Computed values

r²SCAN gives Zr2NiAs2 (space group P63/mmc) a unit cell volume (Z = 2) of 175.2 Å³. r²SCAN gives Ba3Sn4Ge2 (space group P-3m1) a unit cell volume (9 atoms) of 299.5 Å³. r²SCAN gives VAl2Ge (space group P4/mmm) a cell volume (4 atoms) of 59.20 Å³ and a volume per atom of 14.80 Å³. PBE predicts that CsCdBr3 (space group P63/mmc) has a volume of the conventional unit cell (Z = 2) of 365.7 Å³.